DFT results

AuCu3-type Bi₃La / PBEsol / unit cell volume (4 atoms) 120.5 Å³ / volume per atom 30.13 Å³
monoclinic Al₃InO₆ (Cm) / PBEsol / unit cell volume (20 atoms) 211.8 Å³
tetragonal GaIn₂P₂As (I4̄m2) / GFN1-xTB (tight binding) / unit cell volume 302.4 Å³ / number of atoms in the cell 12
rhombohedral NiAgF₃ (R3̄) / r2SCAN / unit cell volume (hexagonal axes) 401.4 Å³ / number of atoms in the cell 30
orthorhombic In₄GaAs₅ (Imm2) / HSE06 / unit cell volume 546.2 Å³ / number of atoms in the cell 20
monoclinic AlB₂N₃ (C2/m) / rev-vdW-DF2 / unit cell volume 249.4 Å³ / number of atoms in the cell 24
tetragonal TiGaO (P4/nmm) / r2SCAN / unit cell volume (Z = 2) 84.20 Å³
chalcopyrite CuTlSe₂ / HSE06 / unit cell volume 412.3 Å³ / number of formula units Z 4
rhombohedral InP (R3̄m) / GFN1-xTB (tight binding) / unit cell volume (hexagonal axes) 332.3 Å³ / number of atoms in the cell 12 / volume per atom 27.69 Å³
Mg3WO6 (R-3) / r2SCAN / unit cell volume (hexagonal axes, Z = 6) 626.4 Å³
Y3Mg2Os (P4/mmm) / r2SCAN / unit cell volume 152.1 Å³ / number of formula units Z 1
rhombohedral RbNS₃ (R3m) / PBEsol / unit cell volume (hexagonal axes) 366.0 Å³ / number of formula units Z 3
trigonal NiBaO₂ (P3₁21) / PBEsol / unit cell volume 189.4 Å³ / number of atoms in the cell 12
trigonal ZnPtTi (P3̄m1) / r2SCAN / unit cell volume 91.48 Å³ / number of formula units Z 2
tetragonal AlFe₆Ge (P4/mmm) / r2SCAN / unit cell volume 97.23 Å³ / number of atoms in the cell 8 / volume per atom 12.15 Å³
cubic IrYB (P2₁3) / PBE / unit cell volume (Z = 4) 197.2 Å³
monoclinic CoNa₃F₆ (P2₁/c) / r2SCAN+rVV10 / unit cell volume 227.0 Å³ / number of formula units Z 2 / volume per atom 11.35 Å³
ScPdGa (P-62m) / PET-OMat-S (machine-learned potential) / unit cell volume 158.3 Å³ / number of atoms in the cell 9
orthorhombic SnHf₃Si₂Ge₂O₁₆ (Pmm2) / PBE / unit cell volume (24 atoms) 260.5 Å³
orthorhombic Ag₂Pd₃Ca₈ (Cmmm) / r2SCAN / unit cell volume (26 atoms) 736.1 Å³ / volume per atom 28.31 Å³
orthorhombic EuSi (Cmcm) / r2SCAN / unit cell volume (Z = 4) 199.6 Å³ / volume per atom 24.95 Å³
Sr3PbSe2S2 (I4/mmm) / HSE06 / unit cell volume (16 atoms) 461.9 Å³
rhombohedral ZnSiO₃ (R3c) / SevenNet-0 (machine-learned potential) / unit cell volume (hexagonal axes, 30 atoms) 261.4 Å³
monoclinic Pb₃CsBr₇ (C2/m) / r2SCAN+rVV10 / unit cell volume (22 atoms) 750.9 Å³